C<sub>8</sub>H<sub>7</sub>KO<sub>2</sub>S (space group P2<sub>1</sub>/c), sulfur monovacancy (VS) | r2SCAN+rVV10 with HSE06 band edges | unpaired electrons (charge +2): 0.00 | unpaired electrons (charge +1): 1 | unpaired electrons (charge 0): 0.00
strontianite (strontium carbonate) (space group Pnma), sodium-for-strontium substitution (NaSr) | r2SCAN with HSE06 band edges (remark: further charges may be stable) | unpaired electrons (charge 0): 1 | unpaired electrons (charge -1): 0.00
Mg3HgSe4 (space group P-43m), Li on Hg's site | r2SCAN+rVV10 with HSE06 band edges (remark: further charges may be stable) | unpaired electrons (charge 0): 1 | unpaired electrons (charge -1): 0.00
BiScO3 (space group C2/c), Cl on O's site, site 8f at 0.16 0.46 0.37 | r2SCAN with HSE06 band edges | unpaired electrons (charge +1): 0.00 | unpaired electrons (charge 0): 1 | unpaired electrons (charge -1): 0.00
beryllium diphosphide (space group C2/c), beryllium monovacancy (VBe), 8f (0.08, 0.19, 0.08) | r2SCAN with HSE06 band edges (remark: further charges may be stable) | unpaired electrons (charge 0): 0.00 | unpaired electrons (charge -1): 1 | unpaired electrons (charge -2): 0.00
NdPS (space group Pnma), arsenic-for-sulfur substitution (AsS), 4c lattice site at (0.48, 0.25, 0.69) in reduced coordinates | r2SCAN with HSE06 band edges | unpaired electrons (charge +1): 0.00 | unpaired electrons (charge 0): 1 | unpaired electrons (charge -1): 0.00
Ca2GeO4 (space group Pnma), Li on Ca's site, site 4a at 0 0 0 | r2SCAN with HSE06 band edges (remark: further charges may be stable) | unpaired electrons (charge 0): 1 | unpaired electrons (charge -1): 0.00
ErMoO<sub>4</sub>F (space group P2<sub>1</sub>/c), cobalt-for-molybdenum substitution (CoMo) | r2SCAN with HSE06 band edges | unpaired electrons (charge +1): 2 | unpaired electrons (charge -1): 4 | unpaired electrons (charge -2): 5 | unpaired electrons (charge -3): 4
yttrium oxide fluoride (space group Pnma), yttrium monovacancy (VY) | r2SCAN with HSE06 band edges (remark: further charges may be stable) | unpaired electrons (charge +2): 1 | unpaired electrons (charge +1): 0.00 | unpaired electrons (charge 0): 1 | unpaired electrons (charge -2): 1 | unpaired electrons (charge -3): 0.00
celestine (SrSO4) (space group Pnma), Li on Sr's site | r2SCAN with HSE06 band edges (remark: further charges may be stable) | unpaired electrons (charge 0): 1 | unpaired electrons (charge -1): 0.00
Ag2SnGeS4 (space group Pmn21), N on S's site, site 2a at 0 0.66 0.61 | r2SCAN with HSE06 band edges | unpaired electrons (charge 0): 1 | unpaired electrons (charge -1): 0.00
C<sub>7</sub>H<sub>7</sub>LiO<sub>4</sub> (space group P2<sub>1</sub>/c), hydrogen monovacancy (VH), Wyckoff position 4e at (0.29, 0.58, 0.42) | r2SCAN+rVV10 with HSE06 band edges | unpaired electrons (charge 0): 1 | unpaired electrons (charge -1): 0.00
CdBeSe<sub>2</sub> (space group Pna2<sub>1</sub>), indium-for-cadmium substitution (InCd) | r2SCAN with HSE06 band edges | unpaired electrons (charge +1): 0.00 | unpaired electrons (charge 0): 1 | unpaired electrons (charge -1): 0.00
bismuth(V) fluoride (space group I4/m), fluorine self-interstitial (F<sub>i</sub>) | r2SCAN+rVV10 with HSE06 band edges | unpaired electrons (charge +1): 0.00 | unpaired electrons (charge 0): 1 | unpaired electrons (charge -1): 0.00
FeAs2 (space group Pnnm), Se on As's site | r2SCAN with HSE06 band edges | unpaired electrons (charge +1): 0.00 | unpaired electrons (charge 0): 1
KNaLaNbO5 (space group P4/nmm), La vacancy | r2SCAN with HSE06 band edges | unpaired electrons (charge +2): 1 | unpaired electrons (charge +1): 2 | unpaired electrons (charge 0): 1 | unpaired electrons (charge -1): 0.00 | unpaired electrons (charge -2): 1 | unpaired electrons (charge -3): 0.00